MnPd8 [I4/mmm], -1% biaxial strain in the (110) plane by HSE06 hybrid DFT => magnetic moment per atom 0.80 μB/atom
Ni3Rh3Al2 [Pmmm], keeping the Pt3Rh3Al2 lattice by DFT-LDA => magnetic moment per atom 0.00 μB/atom
Li2Tl2NpTe4 [C2/m] by r2SCAN+rVV10 => magnetic moment per atom 0.00 μB/atom
Ba3C6F5 [P3m1] by r2SCAN meta-GGA => magnetic moment per atom 0.00 μB/atom
Ba2MnSi2O7 [C2/c] by r2SCAN+U => magnetic moment per atom 0.00 μB/atom
AgAl3As2Te2 [P-4m2] by r2SCAN meta-GGA => magnetic moment per atom 0.00 μB/atom
SrCaCuAl [R3m] by r2SCAN+rVV10 => magnetic moment per atom 0.07 μB/atom
Tl2CdGeS4 [I-42m] by r2SCAN+rVV10 => magnetic moment per atom 0.00 μB/atom
Ba2SrFeO6 [I4/m], (100) slab, 11.8 Å thick layer by HSE06 hybrid DFT => magnetic moment per atom 0.40 μB/atom
yttrium dititanate [P2_1] by r2SCAN meta-GGA => magnetic moment per atom 0.00 μB/atom
Tm3PbC [Pm-3m] by HSE06 hybrid DFT => magnetic moment per atom 1.22 μB/atom
Sc2TiInC [P4/mmm] by r2SCAN meta-GGA => magnetic moment per atom 0.00 μB/atom
YAlC [Cmcm] by optB86b-vdW => magnetic moment per atom 0.00 μB/atom
MgFeO2 [P4/mmm] by DFT-LDA => magnetic moment per atom 0.95 μB/atom
BiZr4Te3 [Pmmn] by r2SCAN meta-GGA => magnetic moment per atom 0.00 μB/atom
LiSbS2 [R-3] by HSE06+D3 => magnetic moment per atom 0.00 μB/atom